Computed values

crystal & symmetry & system & theory & remark & result \\
\hline
Ba$_{3}$Ni$_{2}$Zn$_{4}$ & C2/m, #12 & - & DFT (r2SCAN) & - & states at the Fermi level 0.69 per eV per atom \\
ZnSc$_{2}$VO$_{6}$ & P1, #1 & - & r²SCAN+U & - & Curie temperature 8.7 K; mean field temperature 11 K; Curie Weiss temperature 11 K; magnon bandwidth 8.8 meV; spin wave stiffness 27 meV Å²; exchange stiffness 0.10 pJ/m \\
Sr$_{3}$Sn$_{5}$ & Cmcm, #63 & - & DFT (r2SCAN) & - & bulk modulus 36 GPa \\
alpha-quartz GeO$_{2}$ & P3$_{1}$21, #152 & substitutional Si impurity at the Ge site complexed with a missing O atom & PBE0 & Si_Ge–v_O(+2) may not be converged & binding energy (positive if they attract) (Si_Ge(0) + v_O(+2) → Si_Ge–v_O(+2)) -0.10 eV \\
MgMo$_{5}$Te$_{8}$ & F$\bar{4}$3m, #216 & - & MACE-MPA-0 (machine-learned potential) & - & lowest optical phonon at the zone centre (negative if imaginary) 32.73 cm⁻¹ \\
triclinic NiV$_{2}$O$_{6}$ & - & - & Boltzmann equation in the hybrid HSE06 & without scattering by spins & ratio of the best direction's lattice thermal conductivity to the worst's at 300 K by the Boltzmann equation in HSE06 1.70; lattice thermal conductivity in its worst direction at 300 K by the Boltzmann equation in HSE06 3.25 W/(m K); mean lattice thermal conductivity in HSE06 at 300 K 4.45 W/(m K) \\
Sr$_{2}$Pd$_{3}$PtBi$_{4}$ & P$\bar{4}$m2, #115 & - & r²SCAN+rVV10 & - & unscreened plasma energy of free electrons 3.94 eV; least unscreened plasma energy over polarisations 1.85 eV; lowest plasmon 10.93 eV; plasmonic quality −ε1/ε2 at 633 nm 0.52; sunlight absorbed by an opaque piece 41 %; daylight through a 10 nm film 45 % \\
C$_{6}$H$_{26}$N$_{4}$O$_{10}$S$_{2}$ & P$\bar{1}$, #2 & - & r²SCAN+SOC & - & valence spin splitting 0.00 meV; valence spin splitting coefficient α 0.00 eV Å; conduction spin splitting 0.00 meV; conduction spin splitting coefficient α 0.00 eV Å \\